Computed values

DFT-PBE gives CoFeSi2V (Pbcm) a unit cell volume of 236.6 Å³ and a number of atoms in the cell of 20.
r²SCAN+rVV10 gives C (Immm) a unit cell volume (120 atoms) of 1230 Å³.
DFT-PBEsol predicts that Pb2S2SeSn (I4mm) has a unit cell volume (Z = 2) of 311.8 Å³.
PET-OMat-S (machine-learned potential) gives Cu5Li3 (P3m1) a unit cell volume of 101.0 Å³ and a number of atoms in the cell of 8.
DFT (LDA) gives B2 AlIr a unit cell volume of 26.17 Å³ and a number of formula units Z of 1.
MACE-MPA-0 (machine-learned potential) predicts that AlBiO6Sr2 (P4/mmm) has a unit cell volume of 134.8 Å³ and a number of formula units Z of 1.
r²SCAN+rVV10 gives HgInPSe (Pmn21) a unit cell volume of 215.4 Å³ and a number of atoms in the cell of 8.
DFT-r2SCAN predicts that Co3Ni3W2 (R32) has a unit cell volume (hexagonal axes) of 279.0 Å³, a number of atoms in the cell of 24 and a volume per atom of 11.62 Å³.